First-principles data

We ran r2SCAN50 on GaAlAsSb in Pmm2, no. 25 (at 1.5 GPa) and found that its calculated smallest direct gap is 3.130 eV.
When TiNi (phase not stated) is measured, the formation enthalpy is -66.53 kJ/mol (298 K). When TiNi in P4/nmm, no. 129 is calculated with r2SCAN+rVV10, the formation energy from the elements is -0.28 eV atom⁻¹.
When Ni3GaTe2 in P63/mmc, no. 194 is calculated with phonons alone in PBEsol, at 300 K, the electron mean free path λ (300 K) is 6.7 nm.
Measurements on PbO2 (Pbcn) find a density of 9.87 g/cm³ (scrutinyite) and a bulk modulus of 141 GPa (II). When α-PbO2 is calculated with r²SCAN, the shear modulus is 45.8 GPa, the elastic modulus is 123 GPa, the Poisson's coefficient ν is 0.34, the D_calc is 9.66 g cm⁻³, the B is 122 GPa and the universal anisotropy index A^U is 0.64.